Calculated properties

[PBEsol] HfZr3CN2 (Imm2): unit cell volume = 192.2 Å³, number of atoms in the cell = 14
[PBE] NbZr2O6 (P-3m1, No. 164): unit cell volume = 98.33 Å³, number of formula units Z = 1
[PET-OMAD-S (machine-learned potential)] CdZnSe2 (P3m1, No. 156): unit cell volume = 403.0 Å³, number of formula units Z = 4
[r2SCAN] cubic CsPbF3: unit cell volume = 112.9 Å³, number of formula units Z = 1
[LDA] Mo (Im-3m): unit cell volume = 30.15 Å³, number of atoms in the cell = 2, volume per atom = 15.07 Å³
[MACE-MPA-0 (machine-learned potential)] IrMnS4 (P21/c, No. 14): unit cell volume (12 atoms) = 173.4 Å³
[PBE] ordered Si0.5Sn0.5 (Pmm2, No. 25): unit cell volume (8 atoms) = 222.7 Å³
[r2SCAN] InGaN2 (P3m1, No. 156): unit cell volume = 54.03 Å³, number of formula units Z = 1